First-principles data

With r2SCAN+rVV10, we obtain for InAl4Te7 (Pmn2_1, No. 31) an energy above hull (E_hull) of 72 meV atom⁻¹, a cohesive energy of the solid of 3.37 eV per atom, a volumetric mass density of 4.54 g/cc and a SOC-corrected formation energy of -0.431 eV per atom. Calculations on Rb2CaSnBr6 (P21/c) with r2SCAN+rVV10 yield an energy above hull (E_hull) of 24 meV atom⁻¹, a cohesive energy of the solid of 3.38 eV per atom, a volumetric mass density of 3.84 g/cc and a SOC-corrected formation energy of -1.747 eV per atom. With r2SCAN+rVV10, we obtain for CsCrNpS4 (P-1, No. 2) an energy above hull (E_hull) of 78 meV atom⁻¹, a cohesive energy of the solid of 4.56 eV per atom, a volumetric mass density of 4.79 g/cc and a SOC-corrected formation energy of -1.436 eV per atom. Calculations on Cs2ThMo3O12 (Pnnm, No. 58) with DFT-r2SCAN yield an energy above hull (E_hull) of 0.0 meV atom⁻¹, a cohesive energy of the solid of 5.81 eV per atom, a volumetric mass density of 4.65 g/cc and a SOC-corrected formation energy of -2.569 eV per atom. When it is measured, the density is 4.727 g/cm³ (single crystal, X-ray density, X-ray structure determination). Calculations on K6BrCl5 (C2/m, No. 12) with r2SCAN+rVV10 yield an energy above hull (E_hull) of 3 meV atom⁻¹, a cohesive energy of the solid of 3.37 eV per atom and a volumetric mass density of 2.19 g/cc. With r2SCAN+U+rVV10, we obtain for Mn2Cl3F (C2/m, No. 12) an energy above hull (E_hull) of 40 meV atom⁻¹ and a volumetric mass density of 2.90 g/cc. Calculations on Cs3Ac3PuO8 (R-3m, No. 166) with DFT-r2SCAN yield an energy above hull (E_hull) of 29 meV atom⁻¹, a cohesive energy of the solid of 5.45 eV per atom, a volumetric mass density of 6.88 g/cc and a SOC-corrected formation energy of -2.882 eV per atom. With r2SCAN+rVV10, we obtain for C19H17N (P2_1, No. 4) an energy above hull (E_hull) of 158 meV atom⁻¹, a cohesive energy of the solid of 5.17 eV per atom and a volumetric mass density of 1.27 g/cc. Calculations on Na2ZnSn2S6 (Fdd2, No. 43) with r2SCAN+rVV10 yield an energy above hull (E_hull) of 45 meV atom⁻¹, a cohesive energy of the solid of 3.52 eV per atom, a volumetric mass density of 3.26 g/cc and a SOC-corrected formation energy of -0.846 eV per atom. Experiment gives Na2ZnSn2S6 (Fdd2) a density of 3.231 g/cm³ (orthorhombic, from X-ray cell). With DFT-r2SCAN, we obtain for SrBe6ON4 (C2/c, No. 15) an energy above hull (E_hull) of 0.0 meV atom⁻¹, a cohesive energy of the solid of 5.40 eV per atom and a volumetric mass density of 3.57 g/cc. With r2SCAN+rVV10, we obtain for Ba5GeSb2 (Pnma, No. 62) an energy above hull (E_hull) of 0.0 meV atom⁻¹, a cohesive energy of the solid of 3.69 eV per atom, a volumetric mass density of 5.13 g/cc and a SOC-corrected formation energy of -1.094 eV per atom. Calculations on NH4NaSO4·2H2O (P2_12_12_1, No. 19) with r2SCAN+rVV10 yield an energy above hull (E_hull) of 1 meV atom⁻¹, a cohesive energy of the solid of 3.83 eV per atom and a volumetric mass density of 1.83 g/cc. Experimentally, NH4NaSO4·2H2O (P212121) has a density of 1.747 g/cm³ (lecontite, from X-ray cell). Calculations on YVF7 (P21/c) with r2SCAN+U yield an energy above hull (E_hull) of 0.0 meV atom⁻¹ and a volumetric mass density of 3.70 g/cc. Calculations on SiO2 (Pmmn, No. 59) with DFT-r2SCAN yield an energy above hull (E_hull) of 20 meV atom⁻¹, a cohesive energy of the solid of 6.45 eV per atom and a volumetric mass density of 1.84 g/cc. Experimentally, SiO2 (phase not stated) has a density of 2.66 g/cm³ (specific gravity). Experimentally, SiO2 (α) has a cohesive energy of 1851 kJ/mol (0 K, from formation enthalpies). With DFT-r2SCAN, we obtain for NaLuS2 (R-3m, No. 166) an energy above hull (E_hull) of 0.0 meV atom⁻¹, a cohesive energy of the solid of 4.93 eV per atom and a volumetric mass density of 5.04 g/cc. With r2SCAN+U, we obtain for Co2P2O7 (P2_1/c, No. 14) an energy above hull (E_hull) of 0.0 meV atom⁻¹ and a volumetric mass density of 4.09 g/cc. With DFT-r2SCAN, we obtain for Rb3Cd2ZnF9 (P-3m1) an energy above hull (E_hull) of 1 meV atom⁻¹, a cohesive energy of the solid of 3.67 eV per atom and a volumetric mass density of 4.98 g/cc. Calculations on ZnFe2O4 (P3m1, No. 156) with r2SCAN+U yield an energy above hull (E_hull) of 5 meV atom⁻¹ and a volumetric mass density of 5.32 g/cc. In experiments on ZnFe2O4 (franklinite, Fd-3m), the density is 5.21 g/cm³. Calculations on RbAu(SO4)2 (C2/m, No. 12) with DFT-r2SCAN yield an energy above hull (E_hull) of 0.0 meV atom⁻¹, a cohesive energy of the solid of 4.06 eV per atom, a volumetric mass density of 4.52 g/cc and a SOC-corrected formation energy of -1.333 eV per atom. With DFT-r2SCAN, we obtain for Cu2TiS3 (C2/m, No. 12) an energy above hull (E_hull) of 20 meV atom⁻¹, a cohesive energy of the solid of 4.46 eV per atom and a volumetric mass density of 4.38 g/cc. Calculations on K2Mn(OH)6 (R-3, No. 148) with r2SCAN+U yield an energy above hull (E_hull) of 0.0 meV atom⁻¹ and a volumetric mass density of 2.71 g/cc. Calculations on Rb2NaAlH6 (Fm-3m, No. 225) with DFT-r2SCAN yield an energy above hull (E_hull) of 0.0 meV atom⁻¹, a cohesive energy of the solid of 2.35 eV per atom and a volumetric mass density of 2.66 g/cc. Calculations on RbFe2Te3 (Cmcm, No. 63) with r2SCAN+rVV10 yield an energy above hull (E_hull) of 0.0 meV atom⁻¹, a cohesive energy of the solid of 3.51 eV per atom, a volumetric mass density of 5.11 g/cc and a SOC-corrected formation energy of -0.469 eV per atom. Calculations on Ra2CmTaO6 (Fm-3m, No. 225) with DFT-r2SCAN yield an energy above hull (E_hull) of 0.0 meV atom⁻¹, a cohesive energy of the solid of 6.47 eV per atom, a volumetric mass density of 9.98 g/cc, a total moment μ_tot of 7 μB per formula unit and a SOC-corrected formation energy of -3.286 eV per atom. With r2SCAN+rVV10, we obtain for Tl2AgVSe4 (Fddd, No. 70) an energy above hull (E_hull) of 0.0 meV atom⁻¹, a cohesive energy of the solid of 3.51 eV per atom, a volumetric mass density of 6.68 g/cc and a SOC-corrected formation energy of -0.520 eV per atom. With r2SCAN+rVV10, we obtain for Cs3AcU2S9 (P-3m1, No. 164) an energy above hull (E_hull) of 57 meV atom⁻¹, a cohesive energy of the solid of 4.70 eV per atom, a volumetric mass density of 5.05 g/cc and a SOC-corrected formation energy of -1.663 eV per atom. Calculations on AgPb2PuO6 (R3) with r2SCAN+U yield an energy above hull (E_hull) of 163 meV atom⁻¹ and a volumetric mass density of 9.31 g/cc. With r2SCAN+rVV10, we obtain for TlYCl4 (C2/c, No. 15) an energy above hull (E_hull) of 50 meV atom⁻¹, a cohesive energy of the solid of 4.19 eV per atom, a volumetric mass density of 3.97 g/cc and a SOC-corrected formation energy of -2.165 eV per atom. With DFT-r2SCAN, we obtain for La6AmO12 (R-3) an energy above hull (E_hull) of 0.0 meV atom⁻¹, a cohesive energy of the solid of 6.61 eV per atom, a volumetric mass density of 6.69 g/cc and a SOC-corrected formation energy of -3.503 eV per atom. Calculations on BaCuTaSe4 (P2_1/m, No. 11) with r2SCAN+rVV10 yield an energy above hull (E_hull) of 77 meV atom⁻¹, a cohesive energy of the solid of 4.78 eV per atom, a volumetric mass density of 6.03 g/cc and a SOC-corrected formation energy of -1.133 eV per atom. With DFT-r2SCAN, we obtain for K2SrCdF6 (P2_1/c, No. 14) an energy above hull (E_hull) of 34 meV atom⁻¹, a cohesive energy of the solid of 4.16 eV per atom and a volumetric mass density of 3.72 g/cc. With r2SCAN+rVV10, we obtain for Na3CeSb2Te6 (C2/m, No. 12) an energy above hull (E_hull) of 8 meV atom⁻¹, a cohesive energy of the solid of 3.23 eV per atom, a volumetric mass density of 5.27 g/cc and a SOC-corrected formation energy of -0.855 eV per atom.